Task: estimate the r2SCAN+U result for CaU3Ti8O24 (P-1, no. 2).
Answer: mean Bader charge on calcium atoms 1.65 e, mean Bader charge on uranium atoms 2.85 e, mean Bader charge on titanium atoms 2.39 e and mean Bader charge on oxygen atoms -1.22 e

Q: What does r2SCAN meta-GGA give for BaNiP (Cmce, no. 64)?
A: The mean Bader charge on barium atoms is 1.25 e, the mean Bader charge on nickel atoms is -0.16 e and the mean Bader charge on phosphorus atoms is -1.09 e.

Task: estimate the r2SCAN+rVV10 result for C13H12HgN8 (P-1).
Answer: mean Bader charge on mercury atoms 1.03 e, mean Bader charge on carbon atoms 0.16 e, mean Bader charge on nitrogen atoms -0.49 e and mean Bader charge on hydrogen atoms 0.07 e

Q: What does r2SCAN meta-GGA give for La3IrAu2 (C2/m, no. 12)?
A: The mean Bader charge on lanthanum atoms is 1.50 e, the mean Bader charge on iridium atoms is -1.90 e and the mean Bader charge on gold atoms is -1.30 e.

Task: estimate the r2SCAN+rVV10 result for Na2MgHf2Te6 (C2/m, no. 12).
Answer: mean Bader charge on sodium atoms 0.85 e, mean Bader charge on magnesium atoms 1.65 e, mean Bader charge on hafnium atoms 1.90 e and mean Bader charge on tellurium atoms -1.19 e

Task: estimate the r2SCAN+rVV10 result for C17H12ClNO2 (P-1, no. 2).
Answer: mean Bader charge on carbon atoms 0.13 e, mean Bader charge on hydrogen atoms 0.15 e, mean Bader charge on oxygen atoms -1.24 e, mean Bader charge on nitrogen atoms -1.36 e and mean Bader charge on chlorine atoms -0.27 e

Q: What does r2SCAN meta-GGA give for Mg2Pt9Ga (P4/mmm, no. 123)?
A: The mean Bader charge on magnesium atoms is 1.66 e, the mean Bader charge on platinum atoms is -0.48 e and the mean Bader charge on gallium atoms is 0.99 e.

Q: What does r2SCAN+rVV10 give for Rb2CdCl2F2 (I4/mmm, no. 139)?
A: The mean Bader charge on rubidium atoms is 0.87 e, the mean Bader charge on cadmium atoms is 1.37 e, the mean Bader charge on chlorine atoms is -0.74 e and the mean Bader charge on fluorine atoms is -0.81 e.

Task: estimate the r2SCAN meta-GGA result for filled skutterudite TbFe4P12.
Answer: mean Bader charge on terbium atoms 1.76 e, mean Bader charge on iron atoms 0.27 e and mean Bader charge on phosphorus atoms -0.24 e

Q: What does r2SCAN meta-GGA give for Li2Cr3PaN6 (C2/m, no. 12)?
A: The mean Bader charge on lithium atoms is 0.89 e, the mean Bader charge on chromium atoms is 1.67 e, the mean Bader charge on protactinium atoms is 2.46 e and the mean Bader charge on nitrogen atoms is -1.54 e.

Task: estimate the r2SCAN meta-GGA result for Nb2RuIr (P4/mmm, no. 123).
Answer: mean Bader charge on niobium atoms 1.18 e, mean Bader charge on ruthenium atoms -0.84 e and mean Bader charge on iridium atoms -1.53 e

Q: What does r2SCAN meta-GGA give for γ-lithium phosphate?
A: The mean Bader charge on lithium atoms is 0.90 e, the mean Bader charge on phosphorus atoms is 3.87 e and the mean Bader charge on oxygen atoms is -1.64 e.

Task: estimate the r2SCAN+U result for Na2Cu2TeO6 (C2/m).
Answer: mean Bader charge on sodium atoms 0.88 e, mean Bader charge on copper atoms 1.18 e, mean Bader charge on tellurium atoms 3.37 e and mean Bader charge on oxygen atoms -1.25 e

Task: estimate the r2SCAN meta-GGA result for MoRu3 (Pmm2, no. 25).
Answer: mean Bader charge on molybdenum atoms 0.71 e and mean Bader charge on ruthenium atoms -0.24 e

Task: estimate the r2SCAN meta-GGA result for Ho4B6O15 (C2/c, no. 15).
Answer: mean Bader charge on holmium atoms 2.26 e, mean Bader charge on boron atoms 2.43 e and mean Bader charge on oxygen atoms -1.58 e

Task: estimate the r2SCAN meta-GGA result for silver telluride (Pmmn, no. 59).
Answer: mean Bader charge on silver atoms 0.18 e and mean Bader charge on tellurium atoms -0.36 e

Q: What does r2SCAN meta-GGA give for palladium monotelluride (R3m, no. 160)?
A: The mean Bader charge on palladium atoms is -0.11 e and the mean Bader charge on tellurium atoms is 0.11 e.

Task: estimate the r2SCAN meta-GGA result for TiTc4Al (Cmmm, no. 65).
Answer: mean Bader charge on titanium atoms 1.34 e, mean Bader charge on technetium atoms -0.73 e and mean Bader charge on aluminum atoms 1.59 e

Task: estimate the r2SCAN meta-GGA result for Nb6Mo5Mn (Immm, no. 71).
Answer: mean Bader charge on niobium atoms 0.57 e, mean Bader charge on molybdenum atoms -0.62 e and mean Bader charge on manganese atoms -0.32 e

Task: estimate the r2SCAN meta-GGA result for LiAg2AlF6 (Fm-3m, no. 225).
Answer: mean Bader charge on lithium atoms 0.92 e, mean Bader charge on silver atoms 0.82 e, mean Bader charge on aluminum atoms 2.64 e and mean Bader charge on fluorine atoms -0.87 e

Q: What does r2SCAN+rVV10 give for AgPtTe4 (C2/m, no. 12)?
A: The mean Bader charge on silver atoms is 0.07 e, the mean Bader charge on platinum atoms is -0.43 e and the mean Bader charge on tellurium atoms is 0.09 e.

Task: estimate the r2SCAN meta-GGA result for RuAl2 (I4/mmm).
Answer: mean Bader charge on ruthenium atoms -3.25 e and mean Bader charge on aluminum atoms 1.63 e

Q: What does r2SCAN meta-GGA give for MnIrZn2 (Fm-3m)?
A: The mean Bader charge on manganese atoms is 0.76 e, the mean Bader charge on iridium atoms is -1.29 e and the mean Bader charge on zinc atoms is 0.27 e.

Task: estimate the r2SCAN meta-GGA result for CsPd(SO4)2 (P-1).
Answer: mean Bader charge on cesium atoms 0.93 e, mean Bader charge on palladium atoms 1.26 e, mean Bader charge on sulfur atoms 4.03 e and mean Bader charge on oxygen atoms -1.28 e

Q: What does r2SCAN+rVV10 give for SnBr2 (P63/m)?
A: The mean Bader charge on tin atoms is 1.19 e and the mean Bader charge on bromine atoms is -0.60 e.

Task: estimate the r2SCAN meta-GGA result for Eu2RuRh4B4 (Fmmm).
Answer: mean Bader charge on europium atoms 1.41 e, mean Bader charge on ruthenium atoms -0.43 e, mean Bader charge on rhodium atoms -0.44 e and mean Bader charge on boron atoms -0.16 e

Task: estimate the r2SCAN meta-GGA result for Li4CoH6 (P4/mnc, no. 128).
Answer: mean Bader charge on lithium atoms 0.88 e, mean Bader charge on cobalt atoms 0.15 e and mean Bader charge on hydrogen atoms -0.61 e

Q: What does r2SCAN meta-GGA give for titanium nickel tin (Pnma, no. 62)?
A: The mean Bader charge on titanium atoms is 1.30 e, the mean Bader charge on nickel atoms is -0.67 e and the mean Bader charge on tin atoms is -0.63 e.

Task: estimate the r2SCAN meta-GGA result for NdAuAl (Pnma, no. 62).
Answer: mean Bader charge on neodymium atoms 1.51 e, mean Bader charge on gold atoms -2.52 e and mean Bader charge on aluminum atoms 1.01 e

Task: estimate the r2SCAN meta-GGA result for KCaCuF6 (Imma, no. 74).
Answer: mean Bader charge on potassium atoms 0.92 e, mean Bader charge on calcium atoms 1.70 e, mean Bader charge on copper atoms 1.75 e and mean Bader charge on fluorine atoms -0.73 e

Task: estimate the r2SCAN meta-GGA result for Cu5AuAl2 (Pbam, no. 55).
Answer: mean Bader charge on copper atoms -0.36 e, mean Bader charge on gold atoms -1.48 e and mean Bader charge on aluminum atoms 1.64 e

Task: estimate the r2SCAN meta-GGA result for Sc3Pd2Zn (P4/mmm, no. 123).
Answer: mean Bader charge on scandium atoms 1.55 e, mean Bader charge on palladium atoms -1.68 e and mean Bader charge on zinc atoms -1.30 e